Simulation summary

Calculations on BaMg₂Ga₂N₄ in P4/m with r2SCAN meta-GGA yield a total spin moment per formula unit of 0.00 μB. Calculations on Lu₃SnB in Pm3̄m with r2SCAN meta-GGA yield a total spin moment per formula unit of 0.00 μB. With OFR2, we obtain for CrAs in Pnma (remark: in its own antiferromagnetic order) a total spin moment per formula unit of 0.00 μB. With r2SCAN meta-GGA, we obtain for AlBN2 in I-42d a total spin moment per formula unit of 0.00 μB. Calculations on RbRhPb₄ in I4/mcm with r2SCAN meta-GGA yield a total spin moment per formula unit of 0.00 μB. With r2SCAN+rVV10, we obtain for Li₃Pb₂Lu₃Te₈ in P2/m a total spin moment per formula unit of 0.00 μB. Calculations on CaI₂O₈ in P2 with r2SCAN meta-GGA yield a total spin moment per formula unit of 0.00 μB. With r2SCAN+rVV10, we obtain for Cs₃(OH)₃·2H₂O in Amm2 a total spin moment per formula unit of 0.00 μB.